Computed values

At the r2SCAN level, SrCa10Mg2 (Fmmm) shows a hull distance of 75 meV per atom, a cohesive energy of 1.96 eV/atom, an electronic density of states at the Fermi level N(E_F) of 1.12 per eV per atom, a bare electronic specific heat coefficient γ of 34.2 mJ/(mol K²) and a density of 1.64 g/cm3.

According to r2SCAN, Ti2MoSi6 (C222, #21) has a hull distance of 12 meV per atom, a cohesive energy of 5.29 eV/atom, an electronic density of states at the Fermi level N(E_F) of 0.26 per eV per atom, a bare electronic specific heat coefficient γ of 5.58 mJ/(mol K²) and a density of 4.85 g/cm3.

At the r2SCAN level, TmAu3 (Pmmn) (remark: 4f levels left out) shows a hull distance of 0.0 meV per atom, an electronic density of states at the Fermi level N(E_F) of 0.32 per eV per atom, a bare electronic specific heat coefficient γ of 3.00 mJ/(mol K²), a density of 16.47 g/cm3 and a DFT+SOC formation energy of -0.788 eV/atom.

According to r2SCAN, SrMg2In9 (P4/mmm) has a hull distance of 53 meV per atom, a cohesive energy of 2.41 eV/atom, an electronic density of states at the Fermi level N(E_F) of 0.44 per eV per atom, a bare electronic specific heat coefficient γ of 12.5 mJ/(mol K²) and a density of 6.33 g/cm3.

At the r2SCAN+rVV10 level, In5SnBi2 (Pbam, #55) shows a hull distance of 77 meV per atom, a cohesive energy of 2.67 eV/atom, an electronic density of states at the Fermi level N(E_F) of 0.44 per eV per atom, a bare electronic specific heat coefficient γ of 8.24 mJ/(mol K²), a density of 8.33 g/cm3 and a DFT+SOC formation energy of 0.057 eV/atom.

According to r2SCAN, Hf2Pt3 (I4/mmm, #139) has a hull distance of 15 meV per atom, a cohesive energy of 7.14 eV/atom, an electronic density of states at the Fermi level N(E_F) of 0.40 per eV per atom, a bare electronic specific heat coefficient γ of 4.75 mJ/(mol K²), a density of 17.76 g/cm3 and a DFT+SOC formation energy of -1.160 eV/atom.

According to r2SCAN, ZrCo2SiC (Cmcm, #63) has a hull distance of 46 meV per atom, a cohesive energy of 6.03 eV/atom, an electronic density of states at the Fermi level N(E_F) of 0.29 per eV per atom, a bare electronic specific heat coefficient γ of 3.40 mJ/(mol K²) and a density of 6.88 g/cm3.

According to r2SCAN, Pd2CuGa (Fm-3m, #225) has a hull distance of 16 meV per atom, a cohesive energy of 4.21 eV/atom, an electronic density of states at the Fermi level N(E_F) of 0.40 per eV per atom, a bare electronic specific heat coefficient γ of 3.80 mJ/(mol K²) and a density of 10.49 g/cm3.

According to r2SCAN, La3Rh2Zn2Si4 (Immm, #71) has a hull distance of 22 meV per atom, a cohesive energy of 4.91 eV/atom, an electronic density of states at the Fermi level N(E_F) of 0.51 per eV per atom, a bare electronic specific heat coefficient γ of 13.1 mJ/(mol K²) and a density of 6.55 g/cm3.

According to r2SCAN, Ir3B2 (Fdd2) has a hull distance of 31 meV per atom, a cohesive energy of 6.96 eV/atom, an electronic density of states at the Fermi level N(E_F) of 0.57 per eV per atom, a bare electronic specific heat coefficient γ of 6.75 mJ/(mol K²), a density of 16.73 g/cm3 and a DFT+SOC formation energy of -0.194 eV/atom.

According to r2SCAN, GdSi2 (I41/amd, #141) has a hull distance of 41 meV per atom, a cohesive energy of 5.03 eV/atom, an electronic density of states at the Fermi level N(E_F) of 0.46 per eV per atom, a bare electronic specific heat coefficient γ of 3.27 mJ/(mol K²) and a density of 6.08 g/cm3. In experiments on GdSi2 (I41/amd), the density is 6.19 g/cm³ (tetragonal, theoretical density).

At the r2SCAN level, PaU2PuAs4 (P2/m, #10) shows a hull distance of 11 meV per atom, a cohesive energy of 5.26 eV/atom, an electronic density of states at the Fermi level N(E_F) of 0.76 per eV per atom, a bare electronic specific heat coefficient γ of 14.24 mJ/(mol K²), a density of 10.27 g/cm3 and a DFT+SOC formation energy of -1.273 eV/atom.

According to r2SCAN, Y6CSe3S2 (C2/m) has a hull distance of 0.0 meV per atom, a cohesive energy of 5.77 eV/atom, an electronic density of states at the Fermi level N(E_F) of 0.33 per eV per atom, a bare electronic specific heat coefficient γ of 9.4 mJ/(mol K²) and a density of 5.37 g/cm3.

According to r2SCAN, Zr3N2S (P63/mmc, #194) has a hull distance of 77 meV per atom, a cohesive energy of 6.78 eV/atom, an electronic density of states at the Fermi level N(E_F) of 0.26 per eV per atom, a bare electronic specific heat coefficient γ of 3.66 mJ/(mol K²) and a density of 6.68 g/cm3.

At the r2SCAN level, Sr4Sn5Ge2 (P2/m, #10) shows a hull distance of 54 meV per atom, a cohesive energy of 3.42 eV/atom, an electronic density of states at the Fermi level N(E_F) of 0.43 per eV per atom, a bare electronic specific heat coefficient γ of 11.2 mJ/(mol K²), a density of 5.40 g/cm3 and a DFT+SOC formation energy of -0.578 eV/atom.

At the r2SCAN level, YTiSi (P4/nmm) shows a hull distance of 0.0 meV per atom, a cohesive energy of 5.23 eV/atom, an electronic density of states at the Fermi level N(E_F) of 0.40 per eV per atom, a bare electronic specific heat coefficient γ of 2.82 mJ/(mol K²) and a density of 4.41 g/cm3.

According to r2SCAN, TiNiZn5 (P4/mmm, #123) has a hull distance of 33 meV per atom, a cohesive energy of 2.60 eV/atom, an electronic density of states at the Fermi level N(E_F) of 0.16 per eV per atom, a bare electronic specific heat coefficient γ of 2.66 mJ/(mol K²) and a density of 7.07 g/cm3.

According to r2SCAN+rVV10, Ba8Bi3Sb2 (Cmmm, #65) has a hull distance of 88 meV per atom, a cohesive energy of 3.51 eV/atom, an electronic density of states at the Fermi level N(E_F) of 0.22 per eV per atom, a bare electronic specific heat coefficient γ of 6.6 mJ/(mol K²), a density of 5.49 g/cm3 and a DFT+SOC formation energy of -1.116 eV/atom.

According to r2SCAN, Ti5GeSb3 (P63/mcm) has a hull distance of 0.0 meV per atom, a cohesive energy of 4.51 eV/atom, an electronic density of states at the Fermi level N(E_F) of 0.60 per eV per atom, a bare electronic specific heat coefficient γ of 12.69 mJ/(mol K²), a density of 6.97 g/cm3 and a DFT+SOC formation energy of -0.630 eV/atom.

At the r2SCAN level, Mg3RhAu2Ga3 (P-62m) shows a hull distance of 8 meV per atom, a cohesive energy of 3.41 eV/atom, an electronic density of states at the Fermi level N(E_F) of 0.33 per eV per atom, a bare electronic specific heat coefficient γ of 6.93 mJ/(mol K²), a density of 8.52 g/cm3 and a DFT+SOC formation energy of -0.541 eV/atom.

At the r2SCAN level, Y3ZrPd12 (P4/mmm, #123) shows a hull distance of 1 meV per atom, a cohesive energy of 5.09 eV/atom, an electronic density of states at the Fermi level N(E_F) of 0.25 per eV per atom, a bare electronic specific heat coefficient γ of 9.3 mJ/(mol K²) and a density of 10.07 g/cm3.

At the r2SCAN level, Ti5NbSb2 (P-4m2, #115) shows a hull distance of 0.0 meV per atom, a cohesive energy of 4.80 eV/atom, an electronic density of states at the Fermi level N(E_F) of 0.63 per eV per atom, a bare electronic specific heat coefficient γ of 11.84 mJ/(mol K²), a density of 6.66 g/cm3 and a DFT+SOC formation energy of -0.428 eV/atom.

At the r2SCAN level, MnNi5 (P4/mmm, #123) shows a hull distance of 80 meV per atom, a cohesive energy of 4.47 eV/atom, an electronic density of states at the Fermi level N(E_F) of 0.98 per eV per atom, a bare electronic specific heat coefficient γ of 13.86 mJ/(mol K²) and a density of 8.81 g/cm3.

At the r2SCAN level, Rh4Zn3Ga (I4/mmm, #139) shows a hull distance of 0.0 meV per atom, a cohesive energy of 4.19 eV/atom, an electronic density of states at the Fermi level N(E_F) of 0.37 per eV per atom, a bare electronic specific heat coefficient γ of 7.04 mJ/(mol K²) and a density of 10.56 g/cm3.

According to r2SCAN, Ba2GeSi (Amm2) has a hull distance of 17 meV per atom, a cohesive energy of 3.76 eV/atom, an electronic density of states at the Fermi level N(E_F) of 0.35 per eV per atom, a bare electronic specific heat coefficient γ of 3.32 mJ/(mol K²) and a density of 4.81 g/cm3.

According to r2SCAN, Ba3Sr3Ga4 (Amm2, #38) has a hull distance of 63 meV per atom, a cohesive energy of 2.63 eV/atom, an electronic density of states at the Fermi level N(E_F) of 0.59 per eV per atom, a bare electronic specific heat coefficient γ of 13.8 mJ/(mol K²) and a density of 4.27 g/cm3.

At the r2SCAN level, Rb3Rh2O6 (R-3, #148) shows a hull distance of 0.0 meV per atom, a cohesive energy of 3.98 eV/atom, an electronic density of states at the Fermi level N(E_F) of 0.11 per eV per atom, a bare electronic specific heat coefficient γ of 2.9 mJ/(mol K²) and a density of 4.81 g/cm3.

According to r2SCAN, Hf2TaAl (P4/mmm, #123) has a hull distance of 90 meV per atom, a cohesive energy of 6.24 eV/atom, an electronic density of states at the Fermi level N(E_F) of 0.92 per eV per atom, a bare electronic specific heat coefficient γ of 8.68 mJ/(mol K²), a density of 12.18 g/cm3 and a DFT+SOC formation energy of -0.173 eV/atom.

According to r2SCAN, Y3Au2Zn9 (Immm, #71) has a hull distance of 28 meV per atom, a cohesive energy of 2.79 eV/atom, an electronic density of states at the Fermi level N(E_F) of 0.38 per eV per atom, a bare electronic specific heat coefficient γ of 12.7 mJ/(mol K²), a density of 8.33 g/cm3 and a DFT+SOC formation energy of -0.476 eV/atom.

According to r2SCAN, NiPt4CuGa2 (P4/mmm, #123) has a hull distance of 46 meV per atom, a cohesive energy of 5.07 eV/atom, an electronic density of states at the Fermi level N(E_F) of 0.45 per eV per atom, a bare electronic specific heat coefficient γ of 8.56 mJ/(mol K²), a density of 15.58 g/cm3 and a DFT+SOC formation energy of -0.420 eV/atom.

At the r2SCAN level, MnPd6Bi (P4/mmm, #123) shows a hull distance of 2 meV per atom, a cohesive energy of 4.07 eV/atom, an electronic density of states at the Fermi level N(E_F) of 0.56 per eV per atom, a bare electronic specific heat coefficient γ of 10.64 mJ/(mol K²), a density of 11.68 g/cm3 and a DFT+SOC formation energy of -0.277 eV/atom.

According to r2SCAN+rVV10, EuY2Se3 (P-3m1, #164) has a hull distance of 0.0 meV per atom, a cohesive energy of 5.36 eV/atom, an electronic density of states at the Fermi level N(E_F) of 0.38 per eV per atom, a bare electronic specific heat coefficient γ of 5.40 mJ/(mol K²) and a density of 6.31 g/cm3.